{"compound": "C15 LuFe2", "method": "r2SCAN", "L*": 81, "a* coordinate in CIELAB color space": -1, "CIELAB b*": 6, "chroma C*": 7}
{"compound": "Hf2TiGe2", "space_group": "P4/mbm", "method": "r2SCAN", "maximum on-site magnetic moment [μB]": 0.79, "μ_0M_s [T]": 0.00, "Fermi-level spin polarization magnitude [%]": 0.00, "lowest energy among non-FM spin configurations, referenced to FM [meV per magnetic atom]": -55}
{"compound": "Ti6C5", "space_group": "C2/m", "method": "r2SCAN", "Ti 3d orbital occupancy per atom": 2.7, "Ti 3d-band center vs. E_F (occupied states) [eV]": -2.82, "C 2p orbital occupancy per atom": 3.4, "C 2p-band center vs. E_F (occupied states) [eV]": -3.23}
{"compound": "C13H3BBr6F2N2S", "space_group": "P-1", "method": "r2SCAN+rVV10", "C 2p orbital occupancy per atom": 2.6, "occupied C 2p band centre relative to the VBM [eV]": -5.45, "H 1s orbital occupancy per atom": 0.7, "occupied H 1s band centre relative to the VBM [eV]": -6.98, "B 2p orbital occupancy per atom": 1.1, "occupied B 2p band centre relative to the VBM [eV]": -7.33}
{"compound": "a-Sm0.9Ti0.1O1.33N0.15/4H-SiC", "method": "r2SCAN with hybrid band edges", "remark": "a learned potential made the glass; this method failed a lab check: barrier for electrons; 4f levels left out", "conduction band offset (CBO, Sm0.9Ti0.1O1.33N0.15 minus 4H-SiC) [eV]": -0.30}
{"compound": "CsPu2Cl5", "space_group": "Immm", "method": "r2SCAN+rVV10", "300 K effective density of valence-band states N_V [per cm³]": 6.3e+20, "valence-band separation E_v1 − E_v2 within the VBM spin channel [eV]": 0.00}
{"compound": "(001)-oriented LiMgAlNb6O11 surface", "space_group": "P21/m", "method": "r2SCAN", "surface formation energy [J m-2]": 1.52}
{"compound": "Mg2Hg2Te3I2", "space_group": "P-4m2", "method": "r2SCAN+rVV10", "V/N [Å³ per atom]": 36.4}
{"compound": "monoclinic KDP", "space_group": "P21", "method": "r2SCAN", "electron effective mass m* [m₀]": 0.53}
{"compound": "CaHfTi2O7", "space_group": "P-1", "system": "aluminum incorporated on the hafnium sublattice, crystallographic site 2i, (x, y, z) = (0.5, 0.76, 0.97)", "method": "r2SCAN with HSE06 band edges", "no. of unpaired e⁻ (charge +3)": 0.00, "no. of unpaired e⁻ (charge +2)": 1, "no. of unpaired e⁻ (charge +1)": 0.00, "no. of unpaired e⁻ (charge -1)": 0.00}
{"compound": "monoclinic Cu2SiS3(010) with a C-type Lu2O3(110) overlayer", "method": "r2SCAN+rVV10 with HSE06 band edges", "ΔE_v (Lu2O3 relative to Cu2SiS3) [eV]": -3.02, "ΔE_c (Lu2O3 relative to Cu2SiS3) [eV]": 0.19}
{"compound": "Sr4As2O", "space_group": "I4/mmm", "system": "holes in the valence band", "method": "r2SCAN + SOC", "Seebeck coefficient at 600 K and a carrier concentration of 1e+18 cm⁻³ [uV/K]": 641, "Seebeck coefficient at 600 K and a carrier concentration of 1e+19 cm⁻³ [uV/K]": 443, "Seebeck coefficient at 600 K and a carrier concentration of 1e+20 cm⁻³ [uV/K]": 249, "Seebeck coefficient at 600 K and a carrier concentration of 1e+21 cm⁻³ [uV/K]": 97}
{"compound": "MgCd3Zn2Se6", "space_group": "P3m1", "method": "PBEsol", "theoretical band gap [eV]": 0.77}
{"compound": "Ba4Sr2Ca5", "space_group": "C2/m", "method": "r2SCAN", "cohesive energy of the solid [eV per atom]": 1.94, "volumetric mass density [g/cm3]": 2.58}
{"compound": "CoMn2O6", "space_group": "C2/m", "method": "r2SCAN+U+rVV10", "net magnetic moment of the monolayer [μB per formula unit]": 7, "monolayer thickness excluding van der Waals radii [Å]": 1.90, "relaxation strain of the exfoliated layer [%]": -0.2, "center-to-center distance between adjacent layers in the bulk [Å]": 4.40, "distance of closest approach between atoms of different layers [Å]": 3.00}
{"compound": "Ti2AuAl", "space_group": "P4/mmm", "method": "r2SCAN", "remark": "the magnetic order is undecided", "maximum on-site magnetic moment [μB]": 0.81, "μ_0M_s [T]": 0.37, "Fermi-level spin polarization magnitude [%]": 34, "lowest energy among non-FM spin configurations, referenced to FM [meV per magnetic atom]": 2}